Q: What does LDA give for Si [Cmcm]?
A: The conventional cell volume (8 atoms) is 156.4 Å³ and the volume per atom is 19.56 Å³.

Task: estimate the GFN1-xTB (tight binding) result for TaTi3Se8 [P-3m1] (remark: doubtful: it relaxed to a cell whose proportions differ from the given one's by over 8%).
Answer: cell volume (Z = 1) 228.4 Å³ and volume per atom 19.03 Å³

Task: estimate the r2SCAN result for LiMgAlH6 [P42nm].
Answer: cell volume 159.5 Å³ and number of formula units Z 2

Task: estimate the PET-OMat-S (machine-learned potential) result for SrLiP [R-3m].
Answer: conventional cell volume (hexagonal axes, 18 atoms) 484.7 Å³

Q: What does SevenNet-l3i5 (machine-learned potential) give for AgO [P4_2/mmc]?
A: The volume of the unit cell is 60.92 Å³ and the number of formula units Z is 2.

Q: What does PBE give for AgTaO3 [R3c]?
A: The unit cell volume (hexagonal axes) is 373.6 Å³ and the number of formula units Z is 6.

Q: What does OFR2 give for BaS6 [C2/c]?
A: The volume of the conventional unit cell (Z = 4) is 723.7 Å³ and the volume per atom is 25.85 Å³.

Task: estimate the Stillinger-Weber (force field) result for ZnS [P3m1].
Answer: unit cell volume (16 atoms) 316.0 Å³

Q: What does vdW-DF-cx give for GeSb2O5 [Cmc2_1]?
A: The cell volume V (32 atoms) is 449.9 Å³.

Q: What does PBEsol give for InSc2N3 [I4/mmm]?
A: The volume of the conventional unit cell is 139.6 Å³ and the number of formula units Z is 2.

Q: What does r2SCAN give for Ge3N4 [Fddd]?
A: The volume of the unit cell is 801.4 Å³ and the number of atoms in the cell is 56.

Task: estimate the TM result for Y2CsRbSe4 [P-6m2].
Answer: unit cell volume 246.8 Å³, number of atoms in the cell 8 and volume per atom 30.85 Å³

Task: estimate the r2SCAN result for Cs2TeBr2F4 [P-1].
Answer: volume of the conventional unit cell 520.2 Å³ and number of formula units Z 2

Q: What does HSE06 give for Ga2In2AsSb3 [R-3m]?
A: The cell volume (hexagonal axes) is 588.9 Å³ and the number of formula units Z is 3.

Q: What does r2SCAN give for PtUO4 [C2/m]?
A: The volume of the unit cell is 179.8 Å³ and the number of formula units Z is 2.

Task: estimate the MACE-MPA-0 (machine-learned potential) result for ZnCoTe2 [P-4m2].
Answer: unit cell volume (Z = 1) 108.1 Å³

Q: What does r2SCAN give for WMnMg2N4 [Pmn2_1]?
A: The cell volume V (16 atoms) is 205.9 Å³ and the volume per atom is 12.87 Å³.

Q: What does PET-OMat-S (machine-learned potential) give for InAlGa4N4SbP [Cm]?
A: The conventional cell volume is 378.9 Å³, the number of atoms in the cell is 24 and the volume per atom is 15.79 Å³.

Task: estimate the HSE06+D3 result for ZrSe2 [P-6m2].
Answer: conventional cell volume 314.7 Å³ and number of formula units Z 4

Task: estimate the PET-OMat-S (machine-learned potential) result for Mo4W2Nb [I4mm].
Answer: unit cell volume (Z = 2) 227.1 Å³

Q: What does AM05 give for CrWCu2Al2 [P4mm]?
A: The conventional cell volume is 78.09 Å³ and the number of atoms in the cell is 6.

Task: estimate the PBEsol result for Pd5Co [Cmmm].
Answer: volume of the conventional unit cell (Z = 2) 167.9 Å³ and volume per atom 13.99 Å³

Q: What does AM05 give for Ge2Si3 [P6_3/mmc]?
A: The unit cell volume is 177.6 Å³ and the number of formula units Z is 2.

Q: What does r2SCAN give for MnCu2SiTe4 [I-42m]?
A: The conventional cell volume (Z = 2) is 436.0 Å³ and the volume per atom is 27.25 Å³.

Task: estimate the r2SCAN result for HgMgGe2As4 [I-4].
Answer: cell volume (16 atoms) 399.5 Å³ and volume per atom 24.97 Å³

Task: estimate the HSE06 result for CuPS3 [C2/m].
Answer: cell volume V (20 atoms) 444.7 Å³ and volume per atom 22.24 Å³

Task: estimate the r2SCAN result for ZrRhAlO5 [Pc].
Answer: unit cell volume (Z = 8) 661.1 Å³

Task: estimate the r²SCAN+rVV10 result for BiAu2K [P4/nmm].
Answer: cell volume V 224.6 Å³, number of formula units Z 2 and volume per atom 28.07 Å³

Q: What does r²SCAN+U+rVV10 give for Cr2VO6H3 [Cm]?
A: The cell volume V (Z = 2) is 210.7 Å³ and the volume per atom is 8.780 Å³.

Q: What does r²SCAN+rVV10 give for NiK2Se2 [Immm]?
A: The unit cell volume is 250.4 Å³ and the number of formula units Z is 2.

Q: What does rigid-ion Morse (force field) give for CuLiO [I4/mmm]?
A: The cell volume V is 284.2 Å³ and the number of formula units Z is 8.

Q: What does r2SCAN give for Sr3Al2SnO9 [P-3m1]?
A: The cell volume (15 atoms) is 176.7 Å³.